DFT results

Compound  Space group  Functional  Result
Bi2 Eu1 In2  P3̄m1, no. 164  PET-OMat-S (machine-learned potential)  unit cell volume 173.2 Å³; number of formula units Z 1; volume per atom 34.63 Å³
MgCdSn2P4  I-4  optB88-vdW  unit cell volume 420.7 Å³; number of atoms in the cell 16
B10 Sc2 Ti3  P6/mmm, no. 191  r2SCAN  unit cell volume (15 atoms) 136.3 Å³
Ge1 Lu1 Ru2 Si1  Fmm2, no. 42  SevenNet-l3i5 (machine-learned potential)  unit cell volume (20 atoms) 339.0 Å³; volume per atom 16.95 Å³
F3 Y1  P3̄c1, no. 165  r2SCAN  unit cell volume (24 atoms) 275.5 Å³; volume per atom 11.48 Å³
LiVO3  Pnma  r²SCAN+rVV10  unit cell volume (Z = 4) 263.8 Å³; volume per atom 13.19 Å³
Cs2 F6 Pt1  Fm3̄m, no. 225  r2SCAN  unit cell volume (Z = 4) 737.6 Å³
Bi12 O20 Sn1  I23, no. 197  r2SCAN  unit cell volume 1080 Å³; number of formula units Z 2
Rb2TlCrF6  Fm-3m  PBE+U  unit cell volume 780.8 Å³; number of atoms in the cell 40
Au2 Pt1  P3̄m1, no. 164  r2SCAN  unit cell volume 49.98 Å³; number of formula units Z 1
CdZn4S5  R3m  LDA  unit cell volume (hexagonal axes) 592.2 Å³; number of atoms in the cell 30
In3AlP2Sb2  Pmm2  PBEsol  unit cell volume (8 atoms) 226.7 Å³
alpha-quartz SiO₂  -  PET-OMat-S (machine-learned potential)  unit cell volume 119.6 Å³; number of formula units Z 3; volume per atom 13.29 Å³
Ba1 Ca1 O4  C2/m, no. 12  r²SCAN+D3(BJ)  unit cell volume 176.9 Å³; number of formula units Z 2
Hg6 S5 Se1  Cm, no. 8  PET-OMAD-S (machine-learned potential)  unit cell volume (Z = 2) 621.0 Å³
LaGdO2  I41/amd  r2SCAN  unit cell volume 252.6 Å³; number of atoms in the cell 16; volume per atom 15.79 Å³
Ag4 Al4 Cu1  I4/mmm, no. 139  PET-OMat-S (machine-learned potential)  unit cell volume (Z = 2) 291.3 Å³; volume per atom 16.18 Å³
Nb1 Ni1 Ti2  Cmmm, no. 65  r2SCAN  unit cell volume (Z = 2) 122.8 Å³
As2 Ca4 Cs4 P1 Sb1  I4mm, no. 107  r2SCAN  unit cell volume 920.7 Å³; number of formula units Z 2; volume per atom 38.36 Å³
Cu2 Ir1 Rh1  P3m1, no. 156  PBEsol  unit cell volume (4 atoms) 51.27 Å³
O12 Sr4 Te2 Ti1  P4/m, no. 83  r2SCAN  unit cell volume (Z = 1) 248.0 Å³
BaSrO2  P4/mmm  PBE  unit cell volume 79.79 Å³; number of atoms in the cell 4
Al1 In2 N6 Y3  P31m, no. 157  PBEsol  unit cell volume (Z = 1) 187.0 Å³
Ba1 Cd2 Cs2 O4  C2/m, no. 12  LDA  unit cell volume (Z = 2) 378.4 Å³; volume per atom 21.02 Å³
Pd1 Sn1  Cmcm, no. 63  LDA  unit cell volume 147.0 Å³; number of formula units Z 4
Eu1 S2  Immm, no. 71  PBEsol  unit cell volume 272.7 Å³; number of formula units Z 4; volume per atom 22.72 Å³
Ru1 Si2 Zr6  P6̄2m, no. 189  HSE06  unit cell volume (Z = 1) 175.7 Å³
ZrAlMo4N6  P-3m1  PBE  unit cell volume 123.0 Å³; number of atoms in the cell 12
Nb6 O1 Sr1  P4/nmm, no. 129  r²SCAN+rVV10  unit cell volume 285.6 Å³; number of atoms in the cell 16; volume per atom 17.85 Å³
Al1 B1 O5 V1  Pmma, no. 51  r²SCAN+U  unit cell volume (16 atoms) 166.2 Å³; volume per atom 10.39 Å³
Cd1 P1 Se3  R3̄, no. 148  rVV10  unit cell volume (hexagonal axes) 763.4 Å³; number of formula units Z 6
C1 Ge1  P6̄m2, no. 187  PBEsol  unit cell volume (8 atoms) 96.58 Å³; volume per atom 12.07 Å³